{"formula": "NiSbAs", "sg": "Pmn21", "xc": "DFT (r2SCAN)", "unit cell volume (Z = 2) [Å³]": 111.6}
{"formula": "Sc5Co2 intermetallic", "sg": "No. 15", "xc": "DFT-PBEsol", "cell volume (Z = 4) [Å³]": 530.7, "volume per atom [Å³]": 18.95}
{"formula": "Zn3SeTe2", "sg": "No. 156", "xc": "Stillinger-Weber (force field)", "conventional cell volume [Å³]": 317.2, "number of atoms in the cell": 12}
{"formula": "Sr2MgAu intermetallic", "sg": "No. 38", "xc": "r2SCAN+SOC", "unit cell volume [Å³]": 267.9, "number of formula units Z": 2, "volume per atom [Å³]": 33.48}
{"formula": "In3BNAs3", "sg": "No. 160", "xc": "DFT (r2SCAN)", "unit-cell volume (hexagonal axes) [Å³]": 551.9, "number of formula units Z": 3}
{"formula": "AuPdIn2", "sg": "Pm", "xc": "SevenNet-0 (machine-learned potential)", "remark": "doubtful", "cell volume [Å³]": 81.16, "number of atoms in the cell": 4}
{"formula": "scandium tin oxide Sc2SnO", "sg": "No. 166", "xc": "SevenNet-0 (machine-learned potential)", "conventional cell volume (hexagonal axes) [Å³]": 204.0, "number of formula units Z": 3}
{"formula": "GaAlRu8TaZr5", "sg": "No. 10", "xc": "DFT-PBEsol", "volume of the unit cell (16 atoms) [Å³]": 253.4, "volume per atom [Å³]": 15.84}
{"formula": "lithium zinc fluoride Li4ZnF6", "sg": "No. 12", "xc": "DFT (r2SCAN)", "volume of the unit cell (22 atoms) [Å³]": 205.5}
{"formula": "Sb2WO6", "sg": "Aea2", "xc": "MACE-MPA-0 (machine-learned potential)", "remark": "doubtful: it relaxed to a cell whose proportions differ from the given one's by over 8%", "unit cell volume [Å³]": 535.9, "number of formula units Z": 4}
{"formula": "Nd3Fe3Sb7", "sg": "P63/m", "xc": "DFT-PBE", "unit cell volume (Z = 2) [Å³]": 644.3}
{"formula": "Al2PAs", "sg": "No. 166", "xc": "DFT-PBEsol", "unit cell volume (hexagonal axes) [Å³]": 535.9, "number of formula units Z": 6, "volume per atom [Å³]": 22.33}
{"formula": "ordered Sc0.5Al0.5N", "sg": "No. 123", "xc": "DFT-PBEsol", "cell volume V [Å³]": 39.68, "number of atoms in the cell": 4}
{"formula": "Sr2Al3 intermetallic", "sg": "No. 43", "xc": "DFT (r2SCAN)", "volume of the unit cell [Å³]": 1118, "number of atoms in the cell": 40, "volume per atom [Å³]": 27.96}
{"formula": "inverse perovskite InTi3N", "xc": "DFT-PBE", "unit cell volume [Å³]": 74.05, "number of atoms in the cell": 5}
{"formula": "chalcopyrite ZnSiAs2", "sg": "I-42d", "xc": "r2SCAN+D4", "unit cell volume [Å³]": 339.5, "number of formula units Z": 4, "volume per atom [Å³]": 21.22}